Simulation summary

* Fm-3m Pt(111) on P63/m Si3N4(0001): r2SCAN+rVV10 shortest nearest-neighbor distance across the interface 2.07 angstrom, interfacial dipole 0.0636 eV
* zinc blende CdSe (space group F-43m, #216), native Se interstitial: r2SCAN+rVV10 with HSE06 band edges (+1/0) level relative to the valence band maximum 0.41 eV, (+1/0) level's depth below the conduction band minimum 1.11 eV
* monoclinic CaCu3Si2 (space group C2/m, #12): DFT (r2SCAN) Fermi-level density of states 0.42 per eV per atom
* tetragonal Bi2RuFeO6 (space group P4/mmm, #123), at 20 GPa: hybrid DFT (HSE06) net spin moment 0.62 μB/atom
* monoclinic SrAgSnTe3 (space group P2_1/m, #11): r2SCAN+rVV10 density of states at the Fermi energy including spin-orbit interaction 0.50 per eV per atom
* Ta6MnFe5 (space group Immm): r2SCAN+SOC magnetic anisotropy energy density 0.63 MJ/m³, magnetocrystalline anisotropy energy 0.13 meV per magnetic atom, anisotropy field Ba 4.7 T, hardness parameter κ 2.66, theoretical (BH)_max 22 kJ/m³, spin magnetisation 0.33 T
* tetragonal YMnFeGe2 (space group I-4m2, #119), (001) biaxial strain, ε = +1.5%: DFT (LDA) volume 15.6 A^3/atom
* Sr2TiO4(001) (K2NiF4 structure)–Fe(110) interface: r2SCAN+rVV10 (remark: the interface didn't stay intact; this method failed a lab check: a work of adhesion's change between two substrates) interface separation energy 1.20 J m⁻², adhesion energy Wad (capped at twice the metal's surface energy) 1.20 J m⁻², equilibrium contact angle 125 deg
* monoclinic SrCaCe2As4 (space group P2/m, #10): r2SCAN+rVV10 ΔHf -1.51 eV atom⁻¹
* monoclinic La4N2S3 (space group C2/m, #12): r2SCAN+rVV10 and r2SCAN Fröhlich coupling constant α for electrons 2.17, electron polaron binding energy 103 meV, electron polaron effective mass 1.7 m_0, hole polaron coupling constant (Froehlich alpha) 2.55, binding energy of the hole polaron 122 meV, mean energy of the longitudinal polar phonons 46 meV
* a-Si29.6Ti2.4Al1.7O66.4: r2SCAN+rVV10 (remark: a learned potential made the glass) k_min(300 K) in the Cahill-Pohl model 1.0 W/m-K, high-temperature minimum thermal conductivity (Cahill model) 1.2 W/m-K, longitudinal acoustic (LA) sound velocity vLA 5.76 km s⁻¹, S-wave velocity 3.44 km s⁻¹
* triclinic C15H5NO9Ru3S (space group P-1, #2): r2SCAN+rVV10 average QTAIM charge of N -1.17 e, average QTAIM charge of H 0.05 e, average QTAIM charge of Ru 0.89 e, average QTAIM charge of C 0.63 e, average QTAIM charge of O -1.18 e, average QTAIM charge of S -0.59 e